Computed values

Q: What does HSE06 + spin-orbit coupling give for the zinc telluride/CdS0.375Se0.625 interface, coherently strained to (001)-oriented GaSb?
A: The barrier height for electrons going from the first layer to the second layer is -1.301 eV, the barrier height for holes going from the first layer to the second layer is 0.884 eV, the calculated energy gap of the first layer is 1.959 eV and the calculated energy gap of the second layer is 1.541 eV.

Q: What does HSE06 + spin-orbit coupling give for In0.25Ga0.75As/Al0.4375Ga0.5625As0.75Sb0.25 on GaAs(001)?
A: The barrier height for electrons going from the first layer to the second layer is 0.574 eV, the barrier height for holes going from the first layer to the second layer is -0.071 eV, the calculated energy gap of the first layer is 0.950 eV and the calculated energy gap of the second layer is 1.453 eV.

Task: estimate the HSE06 + spin-orbit coupling result for the CdSe0.0625Te0.9375/Hg0.5Mg0.5Se0.125Te0.875 interface, coherently strained to (001)-oriented CdTe.
Answer: barrier height for electrons going from the first layer to the second layer -0.113 eV, barrier height for holes going from the first layer to the second layer 0.030 eV, calculated energy gap of the first layer 1.199 eV and calculated energy gap of the second layer 1.115 eV

Q: What does HSE06 + spin-orbit coupling give for the gallium arsenide/In0.8125Al0.1875P interface, coherently strained to (001)-oriented GaAs?
A: The barrier height for electrons going from the first layer to the second layer is 0.104 eV, the barrier height for holes going from the first layer to the second layer is 0.465 eV, the calculated energy gap of the first layer is 1.30 eV and the calculated energy gap of the second layer is 1.87 eV.

Task: estimate the HSE06 + spin-orbit coupling result for the Zn0.875Cd0.125Se0.9375Te0.0625/ZnSe0.9375Te0.0625 interface, coherently strained to (001)-oriented GaAs.
Answer: barrier height for electrons going from the first layer to the second layer 0.145 eV, barrier height for holes going from the first layer to the second layer 0.052 eV, calculated energy gap of the first layer 1.983 eV and calculated energy gap of the second layer 2.180 eV

Task: estimate the a dielectric-dependent hybrid + spin-orbit coupling result for the strontium stannate/strontium zirconate interface, coherently strained to (001)-oriented Sr0.5Ca0.5HfO3 (remark: this method failed a lab check: barrier for electrons).
Answer: barrier height for electrons going from the first layer to the second layer 1.688 eV

Task: estimate the HSE06 + spin-orbit coupling result for the In0.9375Ga0.0625As0.9375Sb0.0625/In0.9375Ga0.0625As0.8125P0.1875 interface, coherently strained to (001)-oriented GaSb.
Answer: barrier height for electrons going from the first layer to the second layer 0.096 eV, barrier height for holes going from the first layer to the second layer 0.091 eV, calculated energy gap of the first layer 0.173 eV and calculated energy gap of the second layer 0.360 eV

Q: What does HSE06 + spin-orbit coupling give for the Al0.3125Ga0.6875As/Zn0.5Cd0.5S0.5625Se0.4375 interface, coherently strained to (110)-oriented GaAs (remark: this method failed a lab check: barrier for electrons)?
A: The barrier height for electrons going from the first layer to the second layer is -0.588 eV.

Q: What does HSE06 + spin-orbit coupling give for In0.125Al0.875P/GaP on Al0.8125Ga0.1875P(001)?
A: The barrier height for electrons going from the first layer to the second layer is 0.479 eV, the barrier height for holes going from the first layer to the second layer is -0.448 eV, the calculated energy gap of the first layer is 2.132 eV and the calculated energy gap of the second layer is 2.163 eV.

Task: estimate the HSE06 + spin-orbit coupling result for InAs0.1875Sb0.8125/InSb on InSb(001) (remark: a layer has next to no gap).
Answer: barrier height for electrons going from the first layer to the second layer 0.224 eV, barrier height for holes going from the first layer to the second layer -0.017 eV, calculated energy gap of the first layer -0.130 eV and calculated energy gap of the second layer 0.077 eV

Q: What does HSE06 + spin-orbit coupling give for the Al0.25Ga0.75N/Al0.625Ga0.375N interface, coherently strained to (0001)-oriented GaN?
A: The barrier height for electrons going from the first layer to the second layer is 0.454 eV, the calculated energy gap of the first layer is 3.683 eV and the calculated energy gap of the second layer is 4.310 eV.

Task: estimate the HSE06 + spin-orbit coupling result for the Al0.875Ga0.125N/Al0.5Ga0.5N interface, coherently strained to (0001)-oriented AlN.
Answer: barrier height for electrons going from the first layer to the second layer -0.565 eV, calculated energy gap of the first layer 5.327 eV and calculated energy gap of the second layer 4.367 eV

Q: What does HSE06 + spin-orbit coupling give for the magnesium selenide/Cd0.6875Mg0.3125S interface, coherently strained to (001)-oriented InP?
A: The barrier height for electrons going from the first layer to the second layer is -0.862 eV, the barrier height for holes going from the first layer to the second layer is -0.030 eV, the calculated energy gap of the first layer is 3.524 eV and the calculated energy gap of the second layer is 2.632 eV.

Q: What does HSE06 + spin-orbit coupling give for In0.5Al0.1875Ga0.3125Sb/InAs0.4375Sb0.5625 on InAs0.4375Sb0.5625(001) (remark: a layer has next to no gap)?
A: The barrier height for electrons going from the first layer to the second layer is -0.574 eV, the barrier height for holes going from the first layer to the second layer is 0.110 eV, the calculated energy gap of the first layer is 0.478 eV and the calculated energy gap of the second layer is 0.014 eV.

Q: What does HSE06 + spin-orbit coupling give for the Al0.9375Ga0.0625As/In0.3125Al0.625Ga0.0625As interface, coherently strained to (001)-oriented Al0.9375Ga0.0625As?
A: The barrier height for electrons going from the first layer to the second layer is 0.102 eV, the barrier height for holes going from the first layer to the second layer is -0.301 eV, the calculated energy gap of the first layer is 1.990 eV and the calculated energy gap of the second layer is 1.791 eV.

Task: estimate the HSE06 + spin-orbit coupling result for the Zn0.3125Cd0.6875Se/Cd0.3125Mg0.6875S0.5Se0.5 interface, coherently strained to (001)-oriented Zn0.25Cd0.75Se.
Answer: barrier height for electrons going from the first layer to the second layer 0.682 eV, barrier height for holes going from the first layer to the second layer 0.674 eV, calculated energy gap of the first layer 1.56 eV and calculated energy gap of the second layer 2.91 eV

Q: What does HSE06 + spin-orbit coupling give for the gallium antimonide/In0.4375Al0.5625Sb interface, coherently strained to (001)-oriented GaSb?
A: The barrier height for electrons going from the first layer to the second layer is 0.423 eV, the barrier height for holes going from the first layer to the second layer is 0.126 eV, the calculated energy gap of the first layer is 0.589 eV and the calculated energy gap of the second layer is 1.14 eV.

Task: estimate the HSE06 + spin-orbit coupling result for In0.5Ga0.5As/In0.5Al0.5As on InP(001).
Answer: barrier height for electrons going from the first layer to the second layer 0.501 eV, barrier height for holes going from the first layer to the second layer 0.276 eV, calculated energy gap of the first layer 0.652 eV and calculated energy gap of the second layer 1.43 eV

Q: What does HSE06 + spin-orbit coupling give for the gallium arsenide/In0.25Al0.125Ga0.625As interface, coherently strained to (001)-oriented In0.125Al0.875As?
A: The barrier height for electrons going from the first layer to the second layer is -0.0881 eV, the barrier height for holes going from the first layer to the second layer is 0.0589 eV, the calculated energy gap of the first layer is 1.14 eV and the calculated energy gap of the second layer is 1.11 eV.

Q: What does HSE06 + spin-orbit coupling give for the InAs0.625Sb0.375/In0.3125Ga0.6875As0.0625Sb0.9375 interface, coherently strained to (001)-oriented InAs0.625Sb0.375 (remark: a layer has next to no gap)?
A: The barrier height for electrons going from the first layer to the second layer is 0.473 eV, the barrier height for holes going from the first layer to the second layer is -0.266 eV, the calculated energy gap of the first layer is 0.00490 eV and the calculated energy gap of the second layer is 0.212 eV.

Task: estimate the HSE06 + spin-orbit coupling result for the In0.5625Al0.125Ga0.3125As/In0.25Al0.25Ga0.5As0.75Sb0.25 interface, coherently strained to (001)-oriented InP.
Answer: barrier height for electrons going from the first layer to the second layer 0.349 eV, barrier height for holes going from the first layer to the second layer -0.200 eV, calculated energy gap of the first layer 0.771 eV and calculated energy gap of the second layer 0.920 eV

Task: estimate the a dielectric-dependent hybrid + spin-orbit coupling result for the Ca0.5Pb0.5SnO3/strontium zirconate interface, coherently strained to (001)-oriented PrScO3 (remark: this method failed a lab check: barrier for electrons).
Answer: barrier height for electrons going from the first layer to the second layer 1.398 eV

Task: estimate the HSE06 + spin-orbit coupling result for Si0.875Ge0.125/Si on Si0.875Ge0.125(001).
Answer: barrier height for electrons going from the first layer to the second layer -0.100 eV, barrier height for holes going from the first layer to the second layer 0.0765 eV, calculated energy gap of the first layer 1.07 eV and calculated energy gap of the second layer 1.05 eV

Q: What does HSE06 + spin-orbit coupling give for the indium arsenide/magnesium selenide interface, coherently strained to (110)-oriented InAs0.625P0.375 (remark: this method failed a lab check: barrier for electrons)?
A: The barrier height for electrons going from the first layer to the second layer is 1.19 eV.